Within rev-vdW-DF2, Ti2Co2Pd (space group P4/mbm) is found to have a density of states N(E) averaged over approximately E_F ± 0.2 eV of 0.930 states/eV per atom. AsPO2F6 (space group P-1) (at 4 GPa) was studied in HSE06+D3(BJ), where its volume equals 11 Å^3/atom.